Computed values

Hf3VFe8 [R3m] | r2SCAN meta-GGA | partial DOS of Hf 5d states at EF per eV and Hf atom 0.53 | partial DOS of V 3d states at EF per eV and V atom 1.20 | partial DOS of Fe 3d states at EF per eV and Fe atom 0.52